formula	symmetry	method	calculated least direct gap [eV]	calculated band gap with spin-orbit coupling [eV]	calculated least direct gap with spin-orbit coupling [eV]
CaSnB12	Fm-3m, No. 225	HSE06	0.89	0.89	0.89